Computed values

With DFT-r2SCAN, we obtain for scandium iridium zinc silicide (Sc₂Ir₃ZnSi₄) (P-4m2) a minimum iridium–silicon bond distance d_min of 2.32 Å, a minimum zinc–silicon bond distance d_min of 2.44 Å and a minimum scandium–silicon bond distance d_min of 2.98 Å. Calculations on Al₂Si₂O₅(OH)₄ (P1) with r2SCAN+rVV10 yield a minimum hydrogen–oxygen bond distance d_min of 0.96 Å, a minimum silicon–oxygen bond distance d_min of 1.60 Å and a minimum aluminum–oxygen bond distance d_min of 1.85 Å. Calculations on Pt2Sb (C2/m) with DFT-r2SCAN yield a minimum platinum–antimony bond distance d_min of 2.64 Å. With r2SCAN+U, we obtain for Y₃Fe₂Al₃O₁₂ garnet a minimum aluminum–oxygen bond distance d_min of 1.77 Å, a minimum iron–oxygen bond distance d_min of 2.03 Å and a minimum yttrium–oxygen bond distance d_min of 2.33 Å. With r2SCAN+rVV10, we obtain for potassium neptunium plutonium telluride (K₂NpPuTe₄) (P2/m) a minimum plutonium–tellurium bond distance d_min of 3.16 Å, a minimum neptunium–tellurium bond distance d_min of 3.17 Å and a minimum potassium–tellurium bond distance d_min of 3.54 Å. Calculations on Y₄Pd₂Zn intermetallic (R-3m) with DFT-r2SCAN yield a minimum yttrium–palladium bond distance d_min of 2.98 Å and a minimum yttrium–zinc bond distance d_min of 3.05 Å. With r2SCAN+rVV10, we obtain for Cs3CeSc2Te6 (C2/m) a minimum scandium–tellurium bond distance d_min of 2.98 Å, a minimum cerium–tellurium bond distance d_min of 3.17 Å and a minimum cesium–tellurium bond distance d_min of 3.68 Å. Calculations on yttrium zinc germanide (Y₂Zn₂Ge₃) (Cmcm) with DFT-r2SCAN yield a minimum zinc–germanium bond distance d_min of 2.54 Å, a minimum yttrium–zinc bond distance d_min of 2.97 Å and a minimum yttrium–germanium bond distance d_min of 2.99 Å. With DFT-r2SCAN, we obtain for β-MnNi a minimum manganese–nickel bond distance d_min of 2.53 Å. With DFT-r2SCAN, we obtain for Zr₈C₂N₃ (C2/m) a minimum zirconium–nitrogen bond distance d_min of 2.22 Å and a minimum zirconium–carbon bond distance d_min of 2.28 Å. Calculations on rubidium potassium titanium bromide (RbK₂TiBr₆) (P1) with r2SCAN+U+rVV10 yield a minimum titanium–bromine bond distance d_min of 2.60 Å, a minimum potassium–bromine bond distance d_min of 3.20 Å and a minimum rubidium–bromine bond distance d_min of 3.25 Å. Calculations on K₃BrF₂ (Immm) with r2SCAN+rVV10 yield a minimum potassium–fluorine bond distance d_min of 2.53 Å and a minimum potassium–bromine bond distance d_min of 3.36 Å. Calculations on Mg2MnNbN4 (P2/m) with DFT-r2SCAN yield a minimum manganese–nitrogen bond distance d_min of 2.03 Å, a minimum niobium–nitrogen bond distance d_min of 2.07 Å and a minimum magnesium–nitrogen bond distance d_min of 2.17 Å. With DFT-r2SCAN, we obtain for Mg2Pd2Au (Cmc21) a minimum magnesium–palladium bond distance d_min of 2.63 Å and a minimum magnesium–gold bond distance d_min of 2.73 Å. Calculations on LaPdAg₄ intermetallic (F-43m) with DFT-r2SCAN yield a first-neighbor distance r(Ag–Ag) of 2.74 Å, a minimum palladium–silver bond distance d_min of 3.23 Å and a minimum lanthanum–silver bond distance d_min of 3.24 Å. Calculations on NiCr3(OH)6Cl2 (R-3m) with r2SCAN+U yield a minimum oxygen–hydrogen bond distance d_min of 0.97 Å, a minimum chromium–oxygen bond distance d_min of 2.06 Å, a minimum nickel–oxygen bond distance d_min of 2.09 Å and a minimum hydrogen–chlorine bond distance d_min of 2.12 Å. Calculations on lanthanum gold antimonide (LaAuSb) (P3m1) with r2SCAN+rVV10 yield a minimum gold–antimony bond distance d_min of 2.72 Å and a minimum lanthanum–gold bond distance d_min of 3.17 Å. Calculations on lanthanum iridium silicide (LaIrSi) (P4/nmm) with DFT-r2SCAN yield a minimum iridium–silicon bond distance d_min of 2.43 Å and a minimum lanthanum–silicon bond distance d_min of 3.11 Å. With r2SCAN+rVV10, we obtain for Au₄GeBi₅ (C2/m) a minimum gold–germanium bond distance d_min of 2.63 Å and a minimum gold–bismuth bond distance d_min of 2.89 Å. Calculations on LaYAgAl intermetallic (F-43m) with DFT-r2SCAN yield a minimum lanthanum–silver bond distance d_min of 3.24 Å, a minimum lanthanum–aluminum bond distance d_min of 3.24 Å and a minimum yttrium–silver bond distance d_min of 3.24 Å. With DFT-r2SCAN, we obtain for magnesium nickel germanide (Mg₂Ni₃Ge) (R-3m) a minimum nickel–germanium bond distance d_min of 2.36 Å and a minimum magnesium–nickel bond distance d_min of 2.75 Å. Calculations on NiPdIn₂ intermetallic (Fm-3m) with DFT-r2SCAN yield a minimum nickel–indium bond distance d_min of 2.77 Å and a minimum palladium–indium bond distance d_min of 2.77 Å. Calculations on LiRh(IO₃)₄ (P-1) with r2SCAN+rVV10 yield a minimum iodine–oxygen bond distance d_min of 1.79 Å, a minimum rhodium–oxygen bond distance d_min of 2.01 Å and a minimum lithium–oxygen bond distance d_min of 2.05 Å. Calculations on C₂₅H₃₀Cl₂FeN₆O₈ (P1) with r2SCAN+rVV10 yield a minimum hydrogen–carbon bond distance d_min of 1.08 Å, a minimum nitrogen–carbon bond distance d_min of 1.15 Å, a first-neighbor distance r(C–C) of 1.38 Å, a minimum oxygen–chlorine bond distance d_min of 1.44 Å and a minimum nitrogen–iron bond distance d_min of 1.88 Å. Calculations on Y2O2Se (P63/mmc) with DFT-r2SCAN yield a minimum yttrium–oxygen bond distance d_min of 2.28 Å and a minimum yttrium–selenium bond distance d_min of 2.98 Å. With DFT-r2SCAN, we obtain for Remeika phase Nd₃Ir₄Sn₁₃ (Pm-3n) a minimum iridium–tin bond distance d_min of 2.68 Å, a first-neighbor distance r(Sn–Sn) of 2.97 Å and a minimum neodymium–tin bond distance d_min of 3.43 Å. Calculations on Mn₃Sb₂O₄Br₄ (Cmce) with r2SCAN+U+rVV10 yield a minimum antimony–oxygen bond distance d_min of 1.94 Å, a minimum manganese–oxygen bond distance d_min of 1.99 Å and a minimum manganese–bromine bond distance d_min of 2.71 Å. With r2SCAN+rVV10, we obtain for lanthanum magnesium sulfide (La₂MgS₄) (Pnma) a minimum magnesium–sulfur bond distance d_min of 2.40 Å and a minimum lanthanum–sulfur bond distance d_min of 2.86 Å. Calculations on PdBrCl (P2₁/c) with r2SCAN+rVV10 yield a minimum palladium–chlorine bond distance d_min of 2.34 Å and a minimum palladium–bromine bond distance d_min of 2.44 Å. With DFT-r2SCAN, we obtain for NbVW₆ intermetallic (Cmmm) a first-neighbor distance r(W–W) of 2.71 Å, a minimum vanadium–tungsten bond distance d_min of 2.72 Å and a minimum niobium–tungsten bond distance d_min of 2.74 Å. Calculations on Yb₂SI₂ (R-3m) with r2SCAN+rVV10 yield a minimum ytterbium–sulfur bond distance d_min of 2.83 Å and a minimum ytterbium–iodine bond distance d_min of 3.06 Å. Calculations on silver copper selenide (Ag₃CuSe₃) (C2/m) with DFT-r2SCAN yield a minimum copper–selenium bond distance d_min of 2.42 Å and a minimum silver–selenium bond distance d_min of 2.57 Å.